DFT results

HfFe3Co8Al4 [Pm-3m] by r2SCAN meta-GGA → total spin moment per formula unit 16.0 μB